Task: estimate the r2SCAN+U result for Na2Mn(CO3)(PO4) (No. 11).
Answer: conventional cell volume (24 atoms) 300.5 Å³

Task: estimate the DFT-HSE06 result for La4CuAu2Ge (No. 25).
Answer: conventional cell volume (8 atoms) 219.2 Å³ and volume per atom 27.41 Å³

Q: What does optB88-vdW give for RhPt2Sn (No. 123)?
A: The conventional cell volume (4 atoms) is 66.08 Å³ and the volume per atom is 16.52 Å³.

Task: estimate the DFT-r2SCAN result for Pb3BiV3O12 (No. 9).
Answer: conventional cell volume (Z = 4) 1256 Å³ and volume per atom 16.53 Å³

Q: What does r2SCAN+rVV10 give for InTaOCl4 (C2)?
A: The conventional cell volume is 328.9 Å³ and the number of atoms in the cell is 14.

Q: What does PET-OMat-S (machine-learned potential) give for YCo5 (No. 191)?
A: The conventional cell volume is 82.23 Å³ and the number of formula units Z is 1.

Q: What does PET-OMAD-S (machine-learned potential) give for ordered In0.2Al0.8P (No. 160)?
A: The conventional cell volume (hexagonal axes, 30 atoms) is 641.5 Å³.

Q: What does HISS give for RbFeSe2 (I-4m2) (remark: not the ground state; doubtful: the cell isn't fully relaxed)?
A: The conventional cell volume (8 atoms) is 231.3 Å³.

Q: What does DFT-r2SCAN give for LaCo3Si2 (Imma)?
A: The conventional cell volume is 338.4 Å³, the number of atoms in the cell is 24 and the volume per atom is 14.10 Å³.

Task: estimate the r2SCAN+U result for Zn3FeO4 (Pmn21).
Answer: conventional cell volume (16 atoms) 192.5 Å³

Task: estimate the r2SCAN+rVV10 result for Y3SbAs2 (No. 71).
Answer: conventional cell volume 313.7 Å³, number of formula units Z 2 and volume per atom 26.14 Å³

Q: What does r2SCAN+rVV10 give for CsAgPtBr6 (No. 149)?
A: The conventional cell volume is 330.1 Å³ and the number of atoms in the cell is 9.

Q: What does Stillinger-Weber (force field) give for Zn2SSe (No. 156)?
A: The conventional cell volume is 85.70 Å³ and the number of formula units Z is 1.

Task: estimate the PET-MAD-S 1.6 (machine-learned potential) result for TiCu (No. 187).
Answer: conventional cell volume 28.07 Å³, number of atoms in the cell 2 and volume per atom 14.03 Å³

Task: estimate the DFT-r2SCAN result for ScIn(BO3)2 (No. 148).
Answer: conventional cell volume (hexagonal axes, Z = 3) 307.5 Å³

Q: What does DFT-PBEsol give for CsAgPdO2 (No. 12)?
A: The conventional cell volume (Z = 4) is 341.1 Å³.

Task: estimate the PET-OMat-S (machine-learned potential) result for YTlGeBr6 (No. 149).
Answer: conventional cell volume (9 atoms) 340.3 Å³

Task: estimate the r2SCAN+rVV10 result for AgAuF4 (No. 71).
Answer: conventional cell volume (Z = 2) 186.1 Å³ and volume per atom 15.51 Å³

Q: What does DFT-PBEsol give for SnGeC (No. 156)?
A: The conventional cell volume is 226.2 Å³ and the number of atoms in the cell is 12.

Q: What does PET-OMAD-S (machine-learned potential) give for VAgSi2 (No. 123)?
A: The conventional cell volume is 56.77 Å³, the number of atoms in the cell is 4 and the volume per atom is 14.19 Å³.

Q: What does DFT-r2SCAN give for Zn3As2 (No. 224)?
A: The conventional cell volume is 200.8 Å³ and the number of formula units Z is 2.

Q: What does vdW-DF2 give for Zr3TiP2S4 (No. 6)?
A: The conventional cell volume is 220.3 Å³ and the number of formula units Z is 1.

Q: What does DFT-PBE give for rock-salt ScAs?
A: The conventional cell volume (8 atoms) is 164.9 Å³.

Q: What does DFT-PBEsol give for Hf3TiMo2C4N2 (No. 5)?
A: The conventional cell volume is 263.0 Å³ and the number of formula units Z is 2.